First-principles data

With r²SCAN, we obtain for ScHf5Zn6 [Immm, No. 71] a scandium 3d density of states at the Fermi energy per eV per scandium atom of 1.01, a hafnium 5d density of states at the Fermi energy per eV per hafnium atom of 0.89 and a zinc 3d density of states at the Fermi energy per eV per zinc atom of 0.012.

Calculations on PbLa2I8 [C2/m] with r2SCAN+rVV10 yield a shortest La–I bond length of 3.18 angstrom and a shortest Pb–I bond length of 3.19 angstrom.

Calculations on Y2ThGeON4 [I4/mcm, No. 140] with r2SCAN+U ΔSCF, scaled to measurement yield an est. first 4f-to-5d transition energy of Ce(III) in absorption of 1.83 eV.

With r²SCAN, we obtain for Ba2PdPtAu6 [C2/m] a formation enthalpy of -0.6 eV atom⁻¹.

With r²SCAN, we obtain for Nb4Ru4CN3 [P-1] a D_calc of 9.539 g/cm3, an average distance from each atom to its closest neighbor of 2.085 angstrom, a lattice parameter a of 6.078 angstrom, a cell length b of 6.078 angstrom and a unit-cell edge length c of 8.387 angstrom.

With PET-OMat-S (machine-learned potential), we obtain for Cr2MoVN4 [P3m1, No. 156] (ordered P3m1 structure with 4% unlike-atom pairs) a B0 of 296 GPa.

With r²SCAN, we obtain for a Si-on-Ga substitution (Si_Ga) (site 3 of 4) in ordered In0.2Ga0.8N [Cm, No. 8] (1 out of 12) a substitution energy of -0.2 eV.

With HSE, we obtain for TaNi7 [P-6m2] a c33 of 400.1 GPa, a c44 of 66.10 GPa, a Poisson's ratio (Voigt–Reuss–Hill average) of 0.332, a longitudinal sound velocity vl (polycrystalline) of 5.544 km/s, a transverse elastic wave velocity in the polycrystal of 2.783 km/s and a θD from the mean sound velocity of 415.0 K.

With LDA, we obtain for ZnSn3O4 [Pmm2, No. 25] (remark: without LO-TO splitting) a top zone-centre optical mode of 562 cm^-1.

Calculations on garnet Li3Y3Te2O12 with r²SCAN yield a formation enthalpy of -2.6 eV atom⁻¹.

With r2SCAN+rVV10 shifted to the HSE06 gap, we obtain for Pb2Cu(OH)2Cl3 [I41/acd] a n(0) of 2.02, an ε∞ of 4.09, a RI at 589 nm of 2.08, a long-wavelength Δn of 0.009, a birefringence at 589 nm of 0.013 and a V-number of 22.

With HSE, we obtain for BaDy2NiO5 [Immm, No. 71] (remark: 4f levels left out) a calculated bandgap energy of 3.6 eV.

With r2SCAN+rVV10 with HSE06 band edges, we obtain for orthorhombic CsS(010) deposited on hexagonal aluminum nitride (10-10) a valence band offset Ev(film) − Ev(substrate) of 1.23 eV and a conduction band offset Ec(film) − Ec(substrate) of -1.71 eV.

Calculations on LiBaBi [P63/mmc] with r2SCAN+rVV10 yield an electron DOS mass mde of 1.1 m_0, a conduction band effective density of states Nc at room temperature of 2.9e+19 cm^-3, an energy difference between the first and second conduction bands of 0.38 eV, a hole effective mass of 0.35 m_0, a DOS effective mass m*_DOS (holes) of 0.45 m_0 and an effective density of states in the valence band at room temperature of 7.6e+18 cm^-3.

Calculations on the indium arsenide/AlAsSb (Sb fraction 0.875) heterojunction, coherently strained to (001)-oriented InP with HSE06 + spin-orbit coupling yield a conduction band offset Ec(second layer) − Ec(first layer) of 1.08 eV, a valence band offset Ev(first layer) − Ev(second layer) of -0.220 eV, a calculated band gap of the first layer of 0.319 eV and a calculated band gap of the second layer of 1.18 eV.

With r²SCAN, we obtain for SrCeCuSeS2 [Cmcm, No. 63] an electric field gradient Vzz at Sr of -3.44 ×10²¹ V/m², an asymmetry parameter η of the Sr EFG tensor of 0.66, an abs(CQ) for Sr of 25.4 MHz, a highest pure quadrupole resonance frequency of strontium of 4.07 MHz, an electric field gradient Vzz at Cu of -1.95 ×10²¹ V/m² and an asymmetry parameter η of the Cu EFG tensor of 0.81.

With r²SCAN, we obtain for LaHfSbO6 [P-31c] a root-mean-square displacement of lanthanum along the c axis at 298 K of 0.068 angstrom, an rms displacement of La perpendicular to c at 298 K of 0.088 angstrom, a root-mean-square displacement of hafnium along the c axis at 298 K of 0.087 angstrom, an rms displacement of Hf perpendicular to c at 298 K of 0.062 angstrom, a root-mean-square displacement of antimony along the c axis at 298 K of 0.071 angstrom and an rms displacement of Sb perpendicular to c at 298 K of 0.060 angstrom.

With HSE06 + spin-orbit coupling, we obtain for electrons in Y2Zr2O7 [Fd-3m] a Seebeck coefficient α for a doping density of 1e+18/cm³ at room temperature of -451 uV/K, a Seebeck coefficient α for a doping density of 1e+19/cm³ at room temperature of -258 uV/K, a Seebeck coefficient α for a doping density of 1e+20/cm³ at room temperature of -96 uV/K and a Seebeck coefficient α for a doping density of 1e+21/cm³ at room temperature of -24 uV/K.

Calculations on A-site-ordered perovskite NaCu3Ru4O12 with r²SCAN yield a root-mean-square displacement of Na along one axis at 298 K of 0.119 angstrom, a root-mean-square displacement of Cu along one axis at 298 K of 0.061 angstrom, a root-mean-square displacement of Ru along one axis at 298 K of 0.049 angstrom and a root-mean-square displacement of O along one axis at 298 K of 0.075 angstrom.

Calculations on Ba2Rh3IrO12 [R3m, No. 160] with r²SCAN yield an electric field gradient Vzz at Rh of -10.6 ×10²¹ V/m² and an asymmetry parameter η of the Rh EFG tensor of 0.43.

With r²SCAN, we obtain for the dilute limit of P doping in Fe6Ge5 [C2/m, No. 12] (remark: it replaces Ge) an enthalpy of solution at saturation of 0.31 eV and a misfit volume ΔV of -2.6 Å³ per solute atom.

Calculations on the F–F complex (F_O–F_O) in rhombohedral perovskite lanthanum aluminium oxide with HSE yield an association energy (energy released on pairing) for F_O• + F_O• ⇌ (F_O-F_O)•• of -0.20 eV.

With HSE, we obtain for a disordered solid solution of Ag0.75Cu2.25PS4 [Pmn21, No. 31] a calculated bandgap energy of 2.3 eV.

Calculations on Sc2GaGe [P21/m] with r²SCAN yield a formation enthalpy of -0.8 eV atom⁻¹.